Simulation summary

Q: What does r2SCAN give for an isolated As solute atom in tetragonal Nb4N3?
A: The dissolution energy of arsenic is 1.71 eV, the arsenic solution energy E_sol at saturation is 2.81 eV and the ΔV_rel(As) is 7.0 Å³.